{"compound": "In₂Ir₃V", "space_group": "P4/mmm", "method": "r²SCAN", "plasma frequency [eV]": 4.53, "root-mean-square Fermi velocity [×10⁵ m/s]": 4.85, "figure of merit ρ0λ [×10⁻¹⁶ Ω m²]": 13.0, "lowest plasma frequency ωp [eV]": 3.90, "largest principal plasma frequency [eV]": 4.81, "product of resistivity and electron mean free path along the most favourable axis [×10⁻¹⁶ Ω m²]": 11.3}
{"compound": "NiBaAs", "space_group": "P6̄m2", "method": "RPA@r2SCAN", "formation enthalpy [eV per atom]": -0.81}
{"compound": "PbZnP₁₄", "space_group": "Pnma", "method": "r²SCAN", "cell volume per atom [Å³/atom]": 21.4}
{"compound": "AlCo₄Nb", "space_group": "F4̄3m", "system": "+0.75% [001] uniaxial strain", "method": "MACE-MPA-0 (machine-learned potential)", "cell volume per atom [Å³/atom]": 12.2}